ordered GaSb₀.₅P₀.₅ (P4̄m2)
functional: first-order quasi-harmonic phonons in HSE06 (with r2SCAN's k-mesh correction)
HSE06 bulk modulus (Reuss average) at room temperature: 65.3 GPa
αL (directional avg., 300 K, HSE06): 6.1 ×10⁻⁶ K⁻¹
Grüneisen γ (300 K, HSE06): 0.78
isobaric molar heat capacity at room temperature using the HSE06 hybrid functional: 46.0 J/(mol K)
HSE06 thermal pressure coefficient at room temperature: 1.21 MPa/K
V(300 K) from first-order QHA with HSE06: 24.59 Å3/atom

Al₂O₃-ZrO₂-TiO₂ glass (32 mol% ZrO₂ and 8 mol% TiO₂, balance Al₂O₃)
functional: r2SCAN+rVV10
remark: a learned potential made the glass
S_vib(300 K): 1.73 k_B per atom
ZPE: 85.3 meV atom⁻¹

Cr₄Mn₂Ga₃N₃ (C2/c)
functional: DFT (r2SCAN)
ΔE_hull: 50 meV atom⁻¹
cohesive energy Ec: 4.09 eV/atom
DOS at EF: 0.25 per eV per atom
unrenormalised electronic heat capacity coefficient: 7.0 mJ/(mol K²)
mass density: 6.67 g/cm3

Ti6Ga2C (Fm-3m), (111) surface, 14.0 Å film
functional: PBEsol+DMFT
γ: 45.414 mJ/(mol K²)

Sc2TiAgN (P4/mmm)
functional: DFT (r2SCAN)
ΔE_hull: 60 meV atom⁻¹
cohesive energy Ec: 5.02 eV/atom
DOS at EF: 0.41 per eV per atom
unrenormalised electronic heat capacity coefficient: 4.85 mJ/(mol K²)
mass density: 5.32 g/cm3

ordered W₀.₅Mo₀.₅Se₂ (P3̄m1)
functional: r2SCAN+rVV10
S_vib(50 K): 7.2 J/(mol K)
S_vib(100 K): 25.8 J/(mol K)
S_vib(200 K): 62.4 J/(mol K)
S_vib(298 K): 88.8 J/(mol K)
S_vib(600 K): 138.6 J/(mol K)
S_vib(1000 K): 176.4 J/(mol K)

NbV2W3 (C2/m)
functional: DFT (r2SCAN)
ΔE_hull: 58 meV atom⁻¹
cohesive energy Ec: 6.64 eV/atom
DOS at EF: 0.78 per eV per atom
unrenormalised electronic heat capacity coefficient: 11.04 mJ/(mol K²)
mass density: 13.46 g/cm3
DFT+SOC formation energy: -0.019 eV/atom

RhCuAgZn (F4̄3m)
functional: DFT (r2SCAN)
ΔE_hull: 108 meV atom⁻¹
cohesive energy Ec: 3.53 eV/atom
DOS at EF: 0.23 per eV per atom
unrenormalised electronic heat capacity coefficient: 2.20 mJ/(mol K²)
mass density: 10.25 g/cm3

B6Sb (R-3m)
functional: r2SCAN+rVV10, harmonic, at constant volume
r2SCAN harmonic phonon heat capacity at 298 K: 91.7 J/(mol K)

Hf₂Ni₄ZnGa (P3̄m1)
functional: DFT (r2SCAN)
ΔE_hull: 5 meV atom⁻¹
cohesive energy Ec: 4.97 eV/atom
DOS at EF: 0.64 per eV per atom
unrenormalised electronic heat capacity coefficient: 12.16 mJ/(mol K²)
mass density: 10.72 g/cm3
DFT+SOC formation energy: -0.521 eV/atom

Ta₂O₅-HfO₂ glass (35.1 mol% Ta₂O₅, balance HfO₂)
functional: r2SCAN+rVV10
remark: a learned potential made the glass
S_vib(300 K): 2.45 k_B per atom
ZPE: 70.1 meV atom⁻¹

Sc₃CBi (Pm3̄m)
functional: r2SCAN, harmonic, at constant volume
r2SCAN harmonic phonon heat capacity at 298 K: 110.0 J/(mol K)

amorphous Fe57Co21B17C5
functional: DFT (r2SCAN)
remark: a learned potential made the glass
S_vib(300 K): 3.03 k_B per atom
ZPE: 49.5 meV atom⁻¹

Cr₃Sn₂Se₆ (C2/m)
functional: DFT (r2SCAN)
ΔE_hull: 70 meV atom⁻¹
cohesive energy Ec: 3.55 eV/atom
DOS at EF: 0.32 per eV per atom
unrenormalised electronic heat capacity coefficient: 8.4 mJ/(mol K²)
mass density: 5.63 g/cm3
DFT+SOC formation energy: -0.618 eV/atom

Ti3In2, (10-11) film, about 8 Å thick ({411} on the underlying cubic axes)
functional: PBEsol+DMFT
γ: 21.280 mJ/(mol K²)

TaCr₂C (Cmmm)
functional: PBEsol+DMFT
γ: 12.800 mJ/(mol K²)

post-perovskite CaIrO₃
functional: DFT (r2SCAN)
constant-volume heat capacity at 50 K: 11.0 J/(mol K)
constant-volume heat capacity at 100 K: 36.0 J/(mol K)
constant-volume heat capacity at 200 K: 75.5 J/(mol K)
constant-volume heat capacity at 298 K: 96.0 J/(mol K)
constant-volume heat capacity at 600 K: 116.0 J/(mol K)
constant-volume heat capacity at 1000 K: 121.5 J/(mol K)

CdBeSe₂ (I4̄2d)
functional: DFT (r2SCAN)
S_vib(50 K): 17.6 J/(mol K)
S_vib(100 K): 47.2 J/(mol K)
S_vib(200 K): 94.8 J/(mol K)
S_vib(298 K): 128.4 J/(mol K)
S_vib(600 K): 193.6 J/(mol K)
S_vib(1000 K): 243.6 J/(mol K)

MnNi₁₄Zn (Amm2)
functional: DFT (r2SCAN)
ΔE_hull: 46 meV atom⁻¹
cohesive energy Ec: 4.40 eV/atom
DOS at EF: 0.99 per eV per atom
unrenormalised electronic heat capacity coefficient: 37.3 mJ/(mol K²)
mass density: 9.02 g/cm3

PdCuAl2 (Fm-3m)
functional: DFT (r2SCAN)
lowest ω_opt(Γ) (< 0 if imaginary): 125.1 cm⁻¹
direction-averaged CLTE at room temperature: 13.58 ×10⁻⁶ K⁻¹
Grüneisen constant γ at room temperature: 2.255
CP(T = 300 K): 94.64 J/(mol K)
entropy at 298.15 K: 124.48 J/(mol K)

HfZr₂NiCu₂Al₃ (Amm2)
functional: DFT (r2SCAN)
ΔE_hull: 0.0 meV atom⁻¹
cohesive energy Ec: 5.11 eV/atom
DOS at EF: 0.44 per eV per atom
unrenormalised electronic heat capacity coefficient: 9.36 mJ/(mol K²)
mass density: 7.19 g/cm3
DFT+SOC formation energy: -0.562 eV/atom

Pd₃In
functional: DFT (r2SCAN)
reaction volume change ΔV/V0 (elements → compound): -10.1 %
enthalpy of formation from the elements: -197.6 kJ/mol
ΔE vs. competing phases: -30.8 kJ/mol

Y4Pt3Cu (Pmm2)
functional: DFT (r2SCAN)
ΔE_hull: 9 meV atom⁻¹
cohesive energy Ec: 5.77 eV/atom
DOS at EF: 0.64 per eV per atom
unrenormalised electronic heat capacity coefficient: 12.16 mJ/(mol K²)
mass density: 9.45 g/cm3
DFT+SOC formation energy: -1.070 eV/atom

Ba₃In₂O₆ (I4/mmm)
functional: r2SCAN, harmonic, at constant volume
r2SCAN harmonic phonon heat capacity at 298 K: 240 J/(mol K)

MgInSn (I4mm)
functional: DFT (r2SCAN)
ΔE_hull: 123 meV atom⁻¹
cohesive energy Ec: 2.46 eV/atom
DOS at EF: 0.45 per eV per atom
unrenormalised electronic heat capacity coefficient: 3.21 mJ/(mol K²)
mass density: 5.83 g/cm3
DFT+SOC formation energy: -0.006 eV/atom

VTiNbS₆ (Cm), uniaxially strained by -2.25% along [010]
functional: PBEsol+DMFT
γ: 23.751 mJ/(mol K²)

BaRhGa₂ (Cmcm)
functional: DFT (r2SCAN)
ΔE_hull: 55 meV atom⁻¹
cohesive energy Ec: 3.92 eV/atom
DOS at EF: 0.51 per eV per atom
unrenormalised electronic heat capacity coefficient: 4.76 mJ/(mol K²)
mass density: 6.82 g/cm3

ScS₂ (P2/c)
functional: PET-MAD, harmonic, at constant volume, on a structure that the potential relaxed and DFT didn't
constant-volume heat capacity CV at 298 K (MLIP, harmonic approximation): 67.2 J/(mol K)

Na₁₁AgAl₄F₂₄ (R3)
functional: a learned potential, harmonic, at constant volume, without any electrons' part, on a structure that the potential relaxed and DFT didn't
constant-volume heat capacity CV at 298 K (MLIP, harmonic approximation): 828 J/(mol K)

CaMnP₂O₇ (P1̄)
functional: r2SCAN+U
S_vib(50 K): 11 J/(mol K)
S_vib(100 K): 46 J/(mol K)
S_vib(200 K): 122 J/(mol K)
S_vib(298 K): 187 J/(mol K)
S_vib(600 K): 336 J/(mol K)
S_vib(1000 K): 463 J/(mol K)

Ni₃Si₄ (R3̄m), element: Ni
functional: r2SCAN, harmonic
ω_upper/ω_lower of the lowest phonon gap (r2SCAN, 1 if none): 1
DFT-r2SCAN zero point energy: 48.2 meV atom⁻¹
harmonic vibrational entropy at 298 K from r2SCAN: 163.8 J/(mol K)
centroid of the Ni-projected phonon DOS calculated with r2SCAN: 219 cm⁻¹
mean force constant of Ni (r2SCAN): 198 N/m
one-dimensional root-mean-square displacement of nickel at 0 K from r2SCAN: 0.0404 angstrom

PdPt2Au (R-3m)
functional: DFT (r2SCAN)
ΔE_hull: 59 meV atom⁻¹
cohesive energy Ec: 4.72 eV/atom
DOS at EF: 1.11 per eV per atom
unrenormalised electronic heat capacity coefficient: 10.52 mJ/(mol K²)
mass density: 18.32 g/cm3
DFT+SOC formation energy: -0.004 eV/atom